formula	space group	functional	unit-cell volume (Z = 2) [Å³]
tetragonal FeNi5W2	I4/mmm, #139	r²SCAN	185.8